Computed values

La₂CuN (Cmcm, no. 63)
functional: r²SCAN
absorption of a small sphere in water (400 to 700 nm): 19 μm²/μm³
absorption of a small sphere in water (700 to 1350 nm): 9.9 μm²/μm³

La₂Sn₂O₇ pyrochlore, hole carriers
functional: r2SCAN with spin–orbit coupling
Seebeck coefficient at 600 K (doping 1e+18 per cm³): 765 μV/K
Seebeck coefficient at 600 K (doping 1e+19 per cm³): 567 μV/K
Seebeck coefficient at 600 K (doping 1e+20 per cm³): 369 μV/K
Seebeck coefficient at 600 K (doping 1e+21 per cm³): 177 μV/K

Ga2IrO6 (P21212)
functional: HSE
calculated least direct gap: 1.37 eV

Ho₂Pd₂In(1 1 0) surface (P4/mbm, no. 127), terminated by Ho over 2 In
functional: r²SCAN
work function: 3.50 eV

TaFe₂Al (P4/mmm, no. 123)
functional: HSE
lowest optical phonon at the zone centre (negative if imaginary): 179.6 cm⁻¹

ordered Hg₀.₂Cd₀.₈Te (R3m, no. 160)
functional: DFT-LDA
remark: without LO-TO splitting
highest zone-center phonon: 167 cm⁻¹

Fe₃Al (P6₃/mmc, no. 194)
functional: r²SCAN
interband ε2 (0.5 eV): 46
interband ε2 (0.75 eV): 35
interband ε2 (1 eV): 30
interband ε2 (1.25 eV): 31
interband ε2 (1.5 eV): 30
interband ε2 (2 eV): 24

ZrCoSi (P4/nmm, no. 129)
functional: r²SCAN
calculated band gap: 0.00 eV